Calculated properties

At the r2SCAN level, SrClF [F-43m] shows a calculated band gap of 6.60 eV.

At the PBEsol level, beta-SiC ([110] axis strained uniaxially by -2.4%) shows a calculated band gap of 0.98 eV. When unstrained SiC (3C, F-43m) is measured, the band gap is 2.2 eV (298 K).

According to r2SCAN with spin-orbit coupling, TlBiO2 [P2] has a spin splitting at the valence edge in r2SCAN of 8 meV, a spin splitting at the conduction edge in r2SCAN of 283 meV and a valley splitting of the valence edge in r2SCAN of 8 meV.

At the r2SCAN level, LiPt [P-6m2] shows a mean Fermi velocity of 9.170 10⁵ m/s, a Drude plasma energy (mean over directions) of 7.022 eV, a Drude plasma energy (in the basal plane) of 8.250 eV, a Drude plasma energy (along c) of 3.436 eV, a resistivity times mean free path, ρλ (mean over directions) of 9.737 10⁻¹⁶ Ω m² and a resistivity times mean free path, ρλ (in the basal plane) of 7.195 10⁻¹⁶ Ω m².

At the WC level, GaAl3N2As2 [P-4m2] shows a formation energy of -0.43 eV per atom.

At the r2SCAN level, CsS2 [I4/mmm] shows a density of 3.071 g/cm³, a mean distance to the nearest neighbour of 2.461 Å, a lattice constant a of 4.925 Å, a lattice constant c of 8.785 Å and a mean distance from the S site to its first shell of neighbours of 1.993 Å.

According to GFN1-xTB (tight binding), wurtzite BN has a hole mass (harmonic mean over directions) of 0.974 m_e.

At the r2SCAN level, WSe2 with 30% WS2, doped with 10^20.7 cm⁻³ Nb, grown at 650 °C with anion share 0.7 shows a log10 of the holes per cm³ of 20.70, an acceptor level of 0.0905 eV and a supersaturation of 0.0181 eV.

According to r2SCAN+rVV10, Sr2MnOsO6 [I4/m] has a volume of 12.0 Å³ per atom.

According to r2SCAN, Hf2TaAgCd [I4mm] has a magnetic moment of 0.00 μB per atom.

At the r2SCAN level, RbCuF3 [C2/c] (remark: the magnetic order is undecided) shows a largest atomic moment of 0.75 μB, a magnetisation of 0.00 T and a lead of parallel spins over the best other order of 0.0 meV per magnetic atom.

According to r2SCAN, of the electrons alone, beta-Ga2O3 has a birefringence of 0.032 and a refractive index of 1.940. Measurements on it find a refractive index of 1.9 (β, approximate, near infrared).

At the r2SCAN level, KMgAsO3 [P213] shows a formation energy of -1.97 eV per atom.

According to r2SCAN, SrSn3 [I4mm] has a volume of 30.8 Å³ per atom.

According to r2SCAN, YAg2Tl [Fm-3m] has a formation energy of -0.26 eV per atom.

At the PBEsol level, CdZnO2(100) [Pmn21] (10.2 Å thick film) shows a surface energy of 0.82 J/m².

According to r2SCAN+rVV10, the (103) surface of ThGeSi [I-4m2] has a surface energy of 0.93 J/m².

At the HSE06 level, RbAcO2 [P63/mmc] shows a volume of 21.4 Å³ per atom.

According to r2SCAN+rVV10, IrTeI [F-43m] has a bulk modulus of 40 GPa.

At the SevenNet-l3i5 (machine-learned potential) level, TiVGe2Si2 [F222] (1/1 SL) shows a shear modulus (Hill average) of 71.50 GPa, a Young's modulus (Hill average) of 182.4 GPa and a highest zone-centre vibration of the computed cell of 392.6 cm⁻¹.

At the r2SCAN level, LiPtPb [P63/mmc] shows a magnetic moment of 0.00 μB per atom.

According to r2SCAN, Si5O8Br4 [I-4] has a magnetic moment of 0.00 μB per atom.

At the r2SCAN level, TlBiF4 [R-3m] shows a magnetic moment of 0.00 μB per atom.

At the HSE06 level, Ra2MgCl6 [Fm-3m] shows a calculated least direct gap of 5.99 eV and a density of 4.74 g/cm³.